DFT results

Formula & Space group & Functional & Result \\
\hline
LiZrBi & P4/nmm & HSEsol & unit cell volume 144.2 Å³; number of formula units Z 2; volume per atom 24.03 Å³ \\
PrPt5 & P6/mmm & r²SCAN & volume of the unit cell (Z = 1) 111.2 Å³ \\
thortveitite-type Mg$_2$As$_2$O$_7$ & C2/m, No. 12 & PET-OMat-S (machine-learned potential) & unit cell volume (22 atoms) 271.0 Å³ \\
CaMg$_4$Fe & Pmma, No. 51 & PBE & volume of the conventional unit cell 282.0 Å³; number of formula units Z 2 \\
BaSrLaO$_3$ & C2/c, No. 15 & PBEsol & cell volume V (Z = 4) 427.4 Å³ \\
YSc$_2$InAs$_4$ & I4/mmm, No. 139 & PBEsol & volume of the conventional unit cell (Z = 2) 349.5 Å³; volume per atom 21.85 Å³ \\
TlBiP$_2$S$_6$ & P2$_1$, No. 4 & PBE & volume of the unit cell (20 atoms) 520.8 Å³ \\
PrScO$_3$ & Pnma, No. 62 & revTPSS & volume of the conventional unit cell 262.6 Å³; number of formula units Z 4 \\